First-principles data

[DFT (r2SCAN)] Ca3SeC3 (space group P-6m2): onset of strong absorption (10 per μm) = 2.288 eV, reflectance at 589 nm = 24.37 %, refractive index at 589 nm = 2.950, extinction coefficient at 589 nm = 0.024, refractive index at 193 nm = 2.069, extinction coefficient at 193 nm = 1.492
[r2SCAN+D3(BJ)] Lu2S3 (space group R-3m): onset of strong absorption (10 per μm) = 3.293 eV, reflectance at 589 nm = 19.92 %, refractive index at 589 nm = 2.612, extinction coefficient at 589 nm = 0.000, refractive index at 193 nm = 2.207, extinction coefficient at 193 nm = 1.500
[DFT (PBEsol)] NaTeAsO5 (space group P-1): onset of strong absorption (10 per μm) = 3.473 eV, reflectance at 589 nm = 13.45 %, refractive index at 589 nm = 2.158, extinction coefficient at 589 nm = 0.000, refractive index at 193 nm = 1.724, extinction coefficient at 193 nm = 0.980
[hybrid DFT (HSE06)] Ba2AgLiTe2F2 (space group P-4m2), shear strain of +2.25% between the [001] and [100] directions: onset of strong absorption (10 per μm) = 3.655 eV, reflectance at 589 nm = 16.40 %, refractive index at 589 nm = 2.361, extinction coefficient at 589 nm = 0.000, refractive index at 193 nm = 1.527, extinction coefficient at 193 nm = 1.740
[HSE03] BaLi4Sb2 (space group R-3m): onset of strong absorption (10 per μm) = 1.902 eV, reflectance at 589 nm = 37.07 %, refractive index at 589 nm = 3.805, extinction coefficient at 589 nm = 1.048, refractive index at 193 nm = 0.960, extinction coefficient at 193 nm = 1.894
[DFT (PBEsol)] Li2BaSiO4 (space group I-42m), +2% equibiaxial strain in (100): onset of strong absorption (10 per μm) = 5.882 eV, reflectance at 589 nm = 8.991 %, refractive index at 589 nm = 1.857, extinction coefficient at 589 nm = 0.000, refractive index at 193 nm = 2.449, extinction coefficient at 193 nm = 0.280
[r2SCAN+D3(BJ)] SnS2 (space group P-6m2): onset of strong absorption (10 per μm) = 2.700 eV, reflectance at 589 nm = 24.84 %, refractive index at 589 nm = 2.986, extinction coefficient at 589 nm = 0.054, refractive index at 193 nm = 2.310, extinction coefficient at 193 nm = 2.009 [expt.: SnS2 (P-3m1): refractive index = 2.85 (at 589 nm, middle principal value)]
[r2SCAN+rVV10] LuScTa2N4O2 (space group Fmm2): onset of strong absorption (10 per μm) = 2.337 eV, reflectance at 589 nm = 31.00 %, refractive index at 589 nm = 3.496, extinction coefficient at 589 nm = 0.229, refractive index at 193 nm = 1.891, extinction coefficient at 193 nm = 1.624
[DFT (PBEsol)] Cd3Zn3Se5Te (space group P3m1): onset of strong absorption (10 per μm) = 2.533 eV, reflectance at 589 nm = 25.84 %, refractive index at 589 nm = 3.039, extinction coefficient at 589 nm = 0.281, refractive index at 193 nm = 1.958, extinction coefficient at 193 nm = 2.210
[DFT (PBEsol)] Sn2Cd2S3Se (space group Pmm2), using the Pb2Cd2S3Se cell parameters: onset of strong absorption (10 per μm) = 1.589 eV, reflectance at 589 nm = 30.06 %, refractive index at 589 nm = 2.684, extinction coefficient at 589 nm = 1.333, refractive index at 193 nm = 1.180, extinction coefficient at 193 nm = 1.880
[hybrid DFT (HSE06)] 8H-SiC, shear strain of +1.8% between the [11-20] and [1-100] directions: onset of strong absorption (10 per μm) = 5.692 eV, reflectance at 589 nm = 18.44 %, refractive index at 589 nm = 2.505, extinction coefficient at 589 nm = 0.000, refractive index at 193 nm = 3.581, extinction coefficient at 193 nm = 0.490 [expt.: unstrained SiC (4H, P63mc): refractive index = 2.64 (at 600 nm)]
[DFT (PBEsol)] Mg2InSbO6 (space group R3): onset of strong absorption (10 per μm) = 3.438 eV, reflectance at 589 nm = 13.44 %, refractive index at 589 nm = 2.157, extinction coefficient at 589 nm = 0.000, refractive index at 193 nm = 2.006, extinction coefficient at 193 nm = 0.716
[r2SCAN+rVV10] ordered Hf0.5Zr0.5O2 (space group Pmn2_1): onset of strong absorption (10 per μm) = 5.312 eV, reflectance at 589 nm = 16.77 %, refractive index at 589 nm = 2.387, extinction coefficient at 589 nm = 0.000, refractive index at 193 nm = 3.199, extinction coefficient at 193 nm = 0.927
[OFR2] cubic SrTiO3 (space group Pm-3m), +1.5% shear strain between [001] and [110]: onset of strong absorption (10 per μm) = 2.752 eV, reflectance at 589 nm = 21.90 %, refractive index at 589 nm = 2.759, extinction coefficient at 589 nm = 0.001, refractive index at 193 nm = 1.826, extinction coefficient at 193 nm = 0.748 [expt.: unstrained SrTiO3 (Pm-3m): refractive index = 2.49 (average index, visible)]
[N12] CsMgBiCl6 (space group P312), at a pressure of 3 GPa: onset of strong absorption (10 per μm) = 4.258 eV, reflectance at 589 nm = 10.80 %, refractive index at 589 nm = 1.979, extinction coefficient at 589 nm = 0.000, refractive index at 193 nm = 1.192, extinction coefficient at 193 nm = 0.699
[DFT (PBEsol)] GeZrO3 (space group Pm-3m): onset of strong absorption (10 per μm) = 2.531 eV, reflectance at 589 nm = 30.27 %, refractive index at 589 nm = 3.424, extinction coefficient at 589 nm = 0.266, refractive index at 193 nm = 1.463, extinction coefficient at 193 nm = 1.538
[revPBE0] stannite-type Cu2ZnGeS4, shear strain of +4.5% between the [001] and [100] directions: onset of strong absorption (10 per μm) = 3.131 eV, reflectance at 589 nm = 21.46 %, refractive index at 589 nm = 2.726, extinction coefficient at 589 nm = 0.000, refractive index at 193 nm = 2.679, extinction coefficient at 193 nm = 1.619 [expt.: unstrained Cu2ZnGeS4 (phase not stated): refractive index = 2.65 (at 886 nm, at photon energy 1.4 eV)]
[DD-r2SCANH] Xe (space group Fm-3m) (remark: doubtful: the result may owe much to the strain of another method's geometry): onset of strong absorption (10 per μm) = 10.45 eV, reflectance at 589 nm = 3.286 %, refractive index at 589 nm = 1.443, refractive index at 193 nm = 1.530, extinction coefficient at 193 nm = 0.000 [expt.: Xe (solid, Fm-3m): refractive index = 1.49 (40 K)]
[DFT (PBEsol)] CdHg3Zn3S7 (space group R3m): onset of strong absorption (10 per μm) = 2.185 eV, reflectance at 589 nm = 25.24 %, refractive index at 589 nm = 2.948, extinction coefficient at 589 nm = 0.432, refractive index at 193 nm = 1.995, extinction coefficient at 193 nm = 1.796
[DFT (r2SCAN)] K2Rb2SSe (space group P4mm): onset of strong absorption (10 per μm) = 3.461 eV, reflectance at 589 nm = 11.74 %, refractive index at 589 nm = 2.042, extinction coefficient at 589 nm = 0.000, refractive index at 193 nm = 1.411, extinction coefficient at 193 nm = 1.070
[evGW0@r2SCAN] cubic perovskite YAlO3: onset of strong absorption (10 per μm) = 6.732 eV, reflectance at 589 nm = 10.47 %, refractive index at 589 nm = 1.957, extinction coefficient at 589 nm = 0.000, refractive index at 193 nm = 2.499, extinction coefficient at 193 nm = 0.015 [expt.: YAlO3 (Pnma): refractive index = 1.95 (298 K, Ce-activated)]
[DFT (PBEsol)] Mg2SiO4 (space group P-3m1), under uniaxial strain of -0.75% in the [1-100] direction: onset of strong absorption (10 per μm) = 5.925 eV, reflectance at 589 nm = 7.282 %, refractive index at 589 nm = 1.739, extinction coefficient at 589 nm = 0.000, refractive index at 193 nm = 2.002, extinction coefficient at 193 nm = 0.194 [expt.: unstrained Mg2SiO4 (olivine): refractive index = 1.651 (at 589 nm, mean index)]
[HSE06+D3(BJ)] SrCaBi4O8 (space group Cm): onset of strong absorption (10 per μm) = 4.102 eV, reflectance at 589 nm = 14.52 %, refractive index at 589 nm = 2.231, extinction coefficient at 589 nm = 0.000, refractive index at 193 nm = 2.239, extinction coefficient at 193 nm = 1.191
[r2SCAN+rVV10] Mg2Hg2Se3S (space group Pm): onset of strong absorption (10 per μm) = 2.208 eV, reflectance at 589 nm = 23.48 %, refractive index at 589 nm = 2.816, extinction coefficient at 589 nm = 0.397, refractive index at 193 nm = 2.284, extinction coefficient at 193 nm = 1.452
[hybrid DFT (HSE06)] In4Ga3AlP8 (space group P-4m2): onset of strong absorption (10 per μm) = 2.986 eV, reflectance at 589 nm = 28.31 %, refractive index at 589 nm = 3.274, extinction coefficient at 193 nm = 2.786
[hybrid DFT (HSE06)] beta-BeO, +3% equibiaxial strain in (100): onset of strong absorption (10 per μm) = 9.462 eV, reflectance at 589 nm = 5.741 %, refractive index at 589 nm = 1.630, extinction coefficient at 589 nm = 0.000, refractive index at 193 nm = 1.732, extinction coefficient at 193 nm = 0.000 [expt.: unstrained BeO (P63mc): refractive index = 1.71 (average index)]
[SCAN] Al4CO4 (space group Cmc21), +1% uniaxial strain along [100]: onset of strong absorption (10 per μm) = 5.623 eV, reflectance at 589 nm = 8.427 %, refractive index at 589 nm = 1.818, extinction coefficient at 589 nm = 0.000, refractive index at 193 nm = 2.268, extinction coefficient at 193 nm = 0.407 [expt.: unstrained Al4CO4 (orthorhombic): refractive index = 2.01 (at 589 nm, greatest principal value)]
[hybrid DFT (HSE06)] M-fergusonite LuNbO4: onset of strong absorption (10 per μm) = 5.697 eV, reflectance at 589 nm = 13.62 %, refractive index at 589 nm = 2.170, extinction coefficient at 589 nm = 0.000, refractive index at 193 nm = 2.965, extinction coefficient at 193 nm = 0.920